First-principles data

CrFeGaC (P-3m1); r2SCAN meta-GGA; number of 3d electrons per chromium atom in filled states 5.0; occupied Cr 3d band centre relative to E_F -2.59 eV; number of 3d electrons per iron atom in filled states 6.7; occupied Fe 3d band centre relative to E_F -2.62 eV; number of 4s electrons per gallium atom in filled states 1.2; occupied Ga 4s band centre relative to E_F -6.59 eV
Ga2AlSb3 (I-4m2); r²SCAN+rVV10; energy above the hull (EAH) 3 meV atom⁻¹; cohesive energy of the solid 3.25 eV/atom; mass per unit volume 5.13 g/cc; formation energy E_f calculated with spin–orbit coupling (SOC) -0.212 eV/atom
Cu2YMnSe4 (I-42m); DFT (PBEsol); density of states within about 0.2 eV of the Fermi energy 0.515 states/eV per atom; spin polarisation in the vicinity of the Fermi level 99.17 %; largest on-site spin moment 3.638 Bohr magnetons
Ti3N2 (R-3c); r2SCAN meta-GGA; magnetization M 0.00 μ_B/atom
La2Y2Ge2O (I4/mmm); DFT-LDA; ΔE_f -1.57 eV/atom
YSc3(BO3)4 (P-1), holes; HSE06+SOC; thermoelectric power (TEP) at room temperature with doping of 1e+18 per cubic centimetre 730 uV/K; thermoelectric power (TEP) at room temperature with doping of 1e+19 per cubic centimetre 532 uV/K; thermoelectric power (TEP) at room temperature with doping of 1e+20 per cubic centimetre 338 uV/K; thermoelectric power (TEP) at room temperature with doping of 1e+21 per cubic centimetre 162 uV/K
Y2Mn2Ga2C (C2/m); r2SCAN meta-GGA; nearest-neighbour bond length d(Mn–C) 1.95 Å; nearest-neighbour bond length d(Y–C) 2.50 Å; nearest-neighbour Ga–Ga distance 2.55 Å
Ba4Sb2O (I4mm); r²SCAN and r²SCAN+rVV10; static relative permittivity 22.0
LaVON (P4/nmm); r2SCAN meta-GGA; bulk modulus 131 GPa
ScHf4Zn5 (P4/mmm); r2SCAN meta-GGA; color coordinate L* 80; colour parameter a* -1; CIELAB b* 2; C*_ab 2
monoclinic zirconium dioxide, Ge interstitial migration, 4+ charge state; RPA+ on HSE06's orbitals (remark: this method missed its lab check); activation energy for migration in the (1 0 0) plane 2.75 eV
Cu4Mg2V6O21 (P1); r²SCAN+U; bulk modulus 74 GPa